Computed values

PBEsol predicts that the V_In (q = 0) defect (next to 2 As and 2 P) in triclinic GaIn3PAs3 in P1, triclinic (32-site supercell) has a calculated energy separation between the highest filled and lowest empty states of 0.000 eV.
HISS predicts that orthorhombic BiGa2SbO8 in Cmmm, orthorhombic has a calculated energy separation between the highest filled and lowest empty states of 2.632 eV.
HSE06 predicts that the Ge_As defect (site 4 of 4) in trigonal AlGa7P4As4 in P3m1, trigonal (25% Ge doping) has a calculated energy separation between the highest filled and lowest empty states of 0.000 eV.
r2SCAN+rVV10 predicts that the V_O (q = 0) defect (site 3 of 6) in rhombohedral AlInCd3O6 in R3m, rhombohedral (33-site supercell) has a calculated energy separation between the highest filled and lowest empty states of 0.000 eV.
HSE06 predicts that triclinic Cu3Li12Se2Br13 in P1, triclinic (pair in the close arrangement) has a calculated energy separation between the highest filled and lowest empty states of 1.934 eV.